DFT results

r2SCAN+rVV10 predicts that Ba1 Cl6 Re1 [R-3] has an E_above_hull of 23 meV/atom, an atomization energy per atom of 3.94 eV per atom, a crystallographic density D<sub>x</sub> of 4.02 g/cc and a SOC-corrected formation energy of -1.665 eV per atom.
r2SCAN+U gives Cd1 Cr1 F5 [C2/c] an E_above_hull of 26 meV/atom and a crystallographic density D<sub>x</sub> of 4.45 g/cc.
r2SCAN+rVV10 predicts that Cs3 Er2 La1 Se6 [C2/m] (remark: 4f levels left out) has an E_above_hull of 8 meV/atom and a crystallographic density D<sub>x</sub> of 5.70 g/cc.
r2SCAN+rVV10 gives C<sub>18</sub>H<sub>18</sub>O<sub>4</sub> [P-1] an E_above_hull of 203 meV/atom, an atomization energy per atom of 5.00 eV per atom and a crystallographic density D<sub>x</sub> of 1.40 g/cc.
r2SCAN+rVV10 predicts that C<sub>11</sub>H<sub>11</sub>ClN<sub>2</sub>Sn [P-1] has an E_above_hull of 156 meV/atom, an atomization energy per atom of 4.91 eV per atom, a crystallographic density D<sub>x</sub> of 1.95 g/cc and a SOC-corrected formation energy of -0.111 eV per atom.
r2SCAN gives Cl2 Eu7 F12 [P-6] an E_above_hull of 0.0 meV/atom, an atomization energy per atom of 5.29 eV per atom and a crystallographic density D<sub>x</sub> of 6.74 g/cc.
r2SCAN+U predicts that Ba1 Cl1 F1 Mn1 O4 P1 [P2<sub>1</sub>/c] has an E_above_hull of 0.0 meV/atom and a crystallographic density D<sub>x</sub> of 4.24 g/cc.
r2SCAN+U predicts that CsPbMoF6 [Imma] has an E_above_hull of 19 meV/atom, a crystallographic density D<sub>x</sub> of 5.27 g/cc and a SOC-corrected formation energy of -2.749 eV per atom.
r2SCAN+rVV10 predicts that C14H12N4O3 [P-1] has an E_above_hull of 244 meV/atom, an atomization energy per atom of 5.13 eV per atom and a crystallographic density D<sub>x</sub> of 1.57 g/cc.
r2SCAN+rVV10 predicts that hexagonal BaBr<sub>2</sub> has an E_above_hull of 0.0 meV/atom, an atomization energy per atom of 4.28 eV per atom and a crystallographic density D<sub>x</sub> of 4.92 g/cc. In experiments on BaBr2 (Pnma), the cohesive energy is 275.8 kcal/mol and the density is 4.79 g/cm³.
r2SCAN+U+rVV10 gives F12 Mn1 Sb2 [P-1] an E_above_hull of 0.0 meV/atom, a crystallographic density D<sub>x</sub> of 4.38 g/cc and a SOC-corrected formation energy of -2.586 eV per atom.
r2SCAN+U gives K2LaPuO6 [Fm-3m] an E_above_hull of 13 meV/atom and a crystallographic density D<sub>x</sub> of 5.53 g/cc.
r2SCAN+rVV10 gives Fr1 K3 Se2 [Pmc2<sub>1</sub>] an E_above_hull of 17 meV/atom, a crystallographic density D<sub>x</sub> of 3.81 g/cc and a SOC-corrected formation energy of -1.280 eV per atom.
r2SCAN+U predicts that Br5 K1 Pu1 [C2/c] has an E_above_hull of 58 meV/atom and a crystallographic density D<sub>x</sub> of 4.10 g/cc.
r2SCAN+rVV10 predicts that Cl8 Mg1 Pb2 Sr1 [P2/m] has an E_above_hull of 77 meV/atom, an atomization energy per atom of 3.65 eV per atom, a crystallographic density D<sub>x</sub> of 3.89 g/cc and a SOC-corrected formation energy of -1.891 eV per atom.
r2SCAN+U predicts that K2SrNiF6 [Pmmn] has an E_above_hull of 78 meV/atom and a crystallographic density D<sub>x</sub> of 3.42 g/cc.